DFT results

formula & space group & theory & result \\
\hline
ordered In0.5Al0.5N & No. 164 & PET-OMat-S (machine-learned potential) & conventional cell volume 103.6 Å³; number of atoms in the cell 8 \\
orthorhombic TiNiSi & No. 62 & r2SCAN & cell volume V 155.5 Å³; number of atoms in the cell 12; volume per atom 12.96 Å³ \\
Sn3Si5 & No. 215 & GFN1-xTB (tight binding) & volume of the conventional unit cell 204.7 Å³; number of formula units Z 1 \\
HfMoC2 & No. 166 & SevenNet-l3i5 (machine-learned potential) & unit-cell volume (hexagonal axes) 137.0 Å³; number of atoms in the cell 12 \\
In3Ga2N5 & C2/m & PBEsol & volume of the unit cell 227.1 Å³; number of atoms in the cell 20 \\
Mn2O3 & Pnma & r2SCAN & cell volume V 189.0 Å³; number of formula units Z 4 \\
A15 Nb3Pb & - & MS2 & unit-cell volume (Z = 2) 150.8 Å³ \\
URe3O12 & Im-3m & r2SCAN & cell volume V (Z = 2) 463.4 Å³; volume per atom 14.48 Å³ \\
VSeCl & No. 119 & r2SCAN & cell volume V (Z = 8) 524.4 Å³ \\
SnGe3P4 & Pm & rev-vdW-DF2 & cell volume 184.4 Å³; number of formula units Z 1 \\
Ga5AlSb6 & No. 8 & PBEsol & cell volume V (Z = 2) 689.1 Å³ \\
MgCu5 & No. 191 & HSE06 & unit cell volume (6 atoms) 85.21 Å³ \\